Calculations on A15 Mo3Ga with LAK yield a unit cell volume (Z = 2) of 125.3 Å³.

With PBE, we obtain for trigonal Al2GaP2As in P3m1, trigonal a unit-cell volume of 130.5 Å³ and a number of atoms in the cell of 6.